Computed values

| crystal | symmetry | case | method | result |
|---|---|---|---|---|
| Y2Rh5GeB2 | P4/mbm | - | DFT-r2SCAN | energy above hull 17 meV/atom; cohesive energy 6.01 eV/atom; states at Fermi level 0.19 per eV per atom; unenhanced Sommerfeld coefficient 4.5 mJ/(mol K²); density 9.24 g/cm³ |
| CuSn with Co on 4 of 10 Cu sites | - | - | DFT-r2SCAN | volume change on forming from the elements -7.39 %; heat of formation -0.0177 eV/atom; energy above competing phases 0.0182 eV/atom |
| Sc2Mg2Zn15 | #166 | - | DFT-r2SCAN | energy above hull 38 meV/atom; cohesive energy 1.96 eV/atom; states at Fermi level 0.27 per eV per atom; unenhanced Sommerfeld coefficient 12.0 mJ/(mol K²); density 6.32 g/cm³ |
| Sr(N3)2 | #70 | - | DFT-r2SCAN | vibrational entropy (50 K) 13.3 J/(mol K); vibrational entropy (100 K) 47.6 J/(mol K); vibrational entropy (200 K) 107.8 J/(mol K); vibrational entropy (298 K) 151.9 J/(mol K); vibrational entropy (600 K) 243.6 J/(mol K); vibrational entropy (1000 K) 320.6 J/(mol K) |
| ordered Hf0.5Ti0.5NiGe2 | #99 | at 10 GPa | PBEsol+DMFT | electronic heat capacity coefficient γ 6.200 mJ/(mol K²) |
| AgNiP | #187 | - | PBEsol+DMFT | electronic heat capacity coefficient γ 6.168 mJ/(mol K²) |
| BaB2S4 | Cc | - | r²SCAN+rVV10, harmonic, at constant volume | harmonic heat capacity at 298 K by r2SCAN 133.7 J/(mol K) |
| Zr6AuZn5 | #71 | - | DFT-r2SCAN | energy above hull 40 meV/atom; cohesive energy 4.07 eV/atom; states at Fermi level 0.64 per eV per atom; unenhanced Sommerfeld coefficient 18.1 mJ/(mol K²); density 7.93 g/cm³; formation energy with spin-orbit coupling -0.335 eV/atom |